Simulation summary

According to r²SCAN, trigonal Te has a VBM shift per unit temperature at 300 K excluding lattice expansion of -0.01 meV/K, a VBM ZPR (fixed lattice) of 4 meV and a VBM renormalization at 300 K without thermal expansion of 0.00 meV.
According to r²SCAN, ordered MgTe0.5S0.5 [I-42d, no. 122] has a VBM shift per unit temperature at 300 K excluding lattice expansion of 0.70 meV/K, a VBM ZPR (fixed lattice) of 140 meV and a VBM renormalization at 300 K without thermal expansion of 285 meV.
According to r²SCAN, BiGaO3 [Pcca] has a VBM shift per unit temperature at 300 K excluding lattice expansion of 0.33 meV/K, a VBM ZPR (fixed lattice) of 183 meV and a VBM renormalization at 300 K without thermal expansion of 240 meV.
According to r²SCAN, orthorhombic CaO3Zr has a temperature derivative of the conduction band minimum energy at 300 K without thermal expansion of -0.10 meV/K, a zero-point renormalization of the conduction band minimum at fixed lattice parameters of -205 meV and a CB edge energy shift ΔE_c at 300 K excluding lattice expansion of -213 meV.
According to r²SCAN, InSbS3 [Pnma] has a VBM shift per unit temperature at 300 K excluding lattice expansion of 0.30 meV/K, a VBM ZPR (fixed lattice) of 69 meV and a VBM renormalization at 300 K without thermal expansion of 133 meV.
According to r²SCAN, wurtzite-stannite CdCu2GeS4 [Pmn2_1, no. 31] has a VBM shift per unit temperature at 300 K excluding lattice expansion of 0.00 meV/K, a VBM ZPR (fixed lattice) of 19 meV and a VBM renormalization at 300 K without thermal expansion of 13 meV.
According to r²SCAN, Tl2SiSe3 [P-1] has a VBM shift per unit temperature at 300 K excluding lattice expansion of 0.27 meV/K, a VBM ZPR (fixed lattice) of 46 meV and a VBM renormalization at 300 K without thermal expansion of 111 meV.
At the r²SCAN level, AlB6O18Sr6Y [R-3, no. 148] shows a VBM shift per unit temperature at 300 K excluding lattice expansion of 0.67 meV/K, a VBM ZPR (fixed lattice) of 542 meV and a VBM renormalization at 300 K without thermal expansion of 666 meV.